formula & symmetry & theory & remark & formation energy per atom [eV/atom] \\
\hline
ordered Ta$_{0.4}$Nb$_{0.6}$ & C2/m & r2SCAN meta-GGA & - & -0.01 \\
AgTi$_{2}$H$_{2}$ & I4/mmm & r2SCAN meta-GGA & - & -0.26 \\
MoVPt2Se8 & P2/m & HSE06 hybrid DFT & doubtful: it includes the strain energy of another functional's geometry & -0.50 \\
La3P2S & P-3m1 & r²SCAN+rVV10 & - & -2.08 \\
In$_{3}$As$_{4}$Br$_{9}$ & R3m & r²SCAN+rVV10 & - & -0.68 \\
Ru$_{6}$W$_{2}$SiGe$_{3}$ & I4mm & TM & doubtful: it includes the strain energy of another functional's geometry & -0.32 \\
YVO4 & I41/amd & r2SCAN meta-GGA & - & -3.29 \\
TiMn$_{2}$Tl$_{2}$S$_{6}$ & C2/m & r2SCAN meta-GGA & - & -0.94 \\
C$_{12}$H$_{28}$N$_{2}$O$_{4}$Pd & P$\bar{1}$ & r²SCAN+rVV10 & - & -0.34 \\
Rh$_{2}$Cr & P6$_{3}$/mmc & r2SCAN meta-GGA & - & -0.09 \\
In$_{2}$YRbCl$_{6}$ & R3 & SevenNet-l3i5 (machine-learned potential) & - & -1.70 \\
NaPF$_{6}$ & Fm$\bar{3}$m & r2SCAN meta-GGA & - & -2.95 \\